Computed values

Q: What does r2SCAN with HSE06 band edges give for an interstitial H atom in monoclinic Ga$_4$TiO$_8$ (C2/m) (remark: further charges may be stable)?
A: The ZPL for capture of a valence-band hole (initial charge state 0) is 3.50 eV, the lattice reorganization energy λ (h⁺ capture, initial q = 0) is 0.75 eV, the average phonon energy for hole capture in charge state 0 is 79 meV, the HR factor S, lower limit (h⁺ capture, charge state 0) is 9.5, the classical activation energy for non-radiative capture of a hole by the defect with charge 0 is 2.53 eV and the emission maximum assuming radiative hole capture by a center of charge 0 is 2.75 eV.

Q: What does r2SCAN meta-GGA give for hexagonal Cu$_4$AuZn (P6/mmm)?
A: The ρλ along the worst axis is 8.49 ×10⁻¹⁶ Ω m².

Q: What does r2SCAN meta-GGA give for orthorhombic Y$_2$Zn$_5$Ge (Cmcm)?
A: The stiffness coefficient c$_{44}$ is 40.4 GPa, the stiffness coefficient c$_{55}$ is 65.1 GPa and the stiffness coefficient c$_{66}$ is 55.2 GPa.

Q: What does r2SCAN meta-GGA give for monoclinic PdAg$_2$Zn$_4$ (P2/m)?
A: The width of the hyperbolic region is 0.00 eV and the average interband ε₂ between 800 and 2500 nm is 44.

Q: What does HSE06 hybrid DFT give for a slab cut parallel to the (100) plane of FeIrB (about 8 Å thick (on the ordered crystal's own axes), with Co for the outermost Fe)?
A: The calculated electronic band gap is 0.0 eV.

Q: What does r2SCAN meta-GGA give for CaB5O7F3 (Cmc21)?
A: The highest electromechanical coupling k² in the thickness-shear mode is 3.1 %, the maximum e$_{31}$,f of a clamped film is 0.19 C/m² and the maximum harvesting FOM (e$_{31}$,f)²/(ε_0ε_r) is 0.67 GPa.

Task: estimate the r2SCAN meta-GGA result for orthorhombic FeSi$_2$ (Cmce).
Answer: ρ$_{calc}$ 5.08 g cm⁻³, decomposition energy (negative if stable) -100 meV per atom and cohesive energy (E$_{coh}$) 4.95 eV/atom
Experiment gives FeSi2 (Cmce) a density of 4.75 g/cm³ (pycnometry).

Task: estimate the HSE06 hybrid DFT result for trigonal HfTi$_2$SiC$_4$ (P3m1).
Answer: calculated electronic band gap 1.3 eV

Task: estimate the r2SCAN+rVV10 result for Im-3m Cr(100) on Fm-3m MgO(100) (remark: this method failed a lab check: work of separation).
Answer: work of separation W$_{sep}$ 2.33 J/m2

Task: estimate the r2SCAN meta-GGA result for tetragonal Na$_3$PdH$_5$ (P4/mbm).
Answer: m$_e$* 0.62 m0

Task: estimate the an optimally tuned hybrid (PBE-based) result for TlBSe3 (Cc).
Answer: tuned short-range Fock exchange fraction α 28.8 % and spread of the WF selected for tuning 2.59 Å²

Task: estimate the r2SCAN+rVV10 result for orthorhombic Rb$_2$CuCl$_4$ (Cmce).
Answer: E_above_hull 0.0 meV per atom, cohesive energy (E$_{coh}$) 3.27 eV/atom and ρ$_{calc}$ 3.24 g cm⁻³

Task: estimate the AM05 result for hexagonal CrAs$_2$ (P6$_3$/mmc).
Answer: calculated electronic band gap 0.0 eV

Task: estimate the r2SCAN meta-GGA result for CaCuGa2Al (I-4m2).
Answer: lightness (L*) 77, colour parameter a* 1, b* (CIELAB color) -2 and C* (CIELAB color) 2

Task: estimate the strained cells' levels (r2SCAN, without spin-orbit coupling) result for tetragonal Cu$_2$InGaTe$_4$ (I$\bar{4}$) (temperature: 600, bands: hse06, carriers: holes, doping: 19).
Answer: DP constant for holes 2.3 eV

Task: estimate the r2SCAN+rVV10 result for a cubic Fe(111)/tetragonal HfO$_2$(101) stack, fit 2 (remark: this method failed a lab check: work of separation).
Answer: work of separation W$_{sep}$ 1.43 J/m2

Task: estimate the HSE06 hybrid DFT result for Ge 3d5/2 core electrons in spinel Ni$_2$GeO$_4$.
Answer: binding energy with respect to the top of the valence band 29.14 eV

Q: What does r2SCAN meta-GGA give for monoclinic TiNb$_2$MoAs$_4$(1 0 1) surface (Pm)?
A: The γ$_{surf}$ is 1.3 J/m2.

Task: estimate the r2SCAN meta-GGA result for HfTaPd6 (P4/mmm).
Answer: mean atomic volume 16 Å^3/atom

Q: What does HSE06 hybrid DFT give for trigonal MgZn$_4$S$_5$ (P3m1)?
A: The enthalpy of formation is -1.1 eV/atom.

Q: What does HSE06 hybrid DFT give for TaVFe2Sb2 (Pm)?
A: The calculated minimum direct band gap is 0.39 eV.

Q: What does DFT (PBEsol) give for tetragonal In$_4$GeSb$_2$Se (I$\bar{4}$2m)?
A: The lowest optical-branch frequency at the BZ center (negative for an imaginary mode) is 37.83 cm^-1.

Task: estimate the r2SCAN meta-GGA result for monoclinic Al$_4$Si$_2$O$_8$(OH)F$_3$ (Pc).
Answer: mean atomic volume 9 Å^3/atom

Task: estimate the r2SCAN meta-GGA result for orthorhombic ScRuRhGa (Pmmm).
Answer: lightness (L*) 74, colour parameter a* 1, b* (CIELAB color) 2 and C* (CIELAB color) 2